Calculated properties

## rubidium tetrafluoromanganate(II) (Rb2MnF4) (space group I4/mmm)
DFT-PBEsol results
remark: other calculations of this phase find no net moment
net moment per formula unit: 5.00 μB

## titanium monoselenide (TiSe) (space group P63/mmc)
DFT-PBEsol results
magnetic moment: 0.00 μB per formula unit

## CaTiSiO5 (space group Cmme)
DFT (r2SCAN) results
net magnetic moment: 0.00 μB/formula unit

## Ba3ZrTiRuO9 (space group Amm2)
DFT-PBEsol results
remark: another spin order may be lower
total spin moment: 1.67 μB/formula unit

## Co2RhSi (space group P21/m)
DFT (r2SCAN) results
total spin moment per formula unit: 3.2 μB

## Cs2LiLuCl6 (space group Fm-3m)
r2SCAN+rVV10 results
magnetic moment: 0.00 μB/formula unit

## WSe2 (space group P63mc)
r2SCAN+rVV10 results
magnetic moment: 0.00 μB per formula unit

## BeB7 (space group Ima2)
r2SCAN+rVV10 results
magnetic moment: 0.00 μB/formula unit

## Pb3Cr2O8 (space group C2/c)
r2SCAN+U results
total spin moment per formula unit: 2.00 μB

## vanadium dioxide (VO2) (space group P63/mmc)
HSE03 results
total magnetic moment: 1.00 μB/formula unit

## BaYCu10 (space group Pmmm)
DFT (r2SCAN) results
magnetic moment: 0.00 μB per formula unit

## FeSi-type ZrSb
DFT (r2SCAN) results
total spin moment: 0.00 μB per formula unit

## WReSe4 (space group P-6m2)
PBE+D3(BJ) results
net moment: 0.37 μB/formula unit

## Ac2PuTe3 (space group Immm)
r2SCAN+rVV10 results
total spin moment per formula unit: 0.00 μB

## chalcocyanite (copper(II) sulfate)
revPBE+D3 results
remark: in its own antiferromagnetic order
total magnetic moment per formula unit: 0.00 μB

## aluminum orthoborate (AlBO3) (space group C2/c)
r2SCAN+rVV10 results
total magnetic moment: 0.00 μB/formula unit